First-principles data

the SrS(100) [Fm-3m]/SrCuAs(10-10) [P6_3/mmc] heterojunction was studied in r2SCAN+rVV10 with HSE06 band edges, where its valence band lineup (SrS measured from SrCuAs) equals -2.55 eV and its conduction band lineup (SrS measured from SrCuAs) equals 0.344 eV.
Within r²SCAN, the magnesium iron boride MgFe3B2 [P6_422] is found to have a cell volume per atom of 10 Å³ per atom.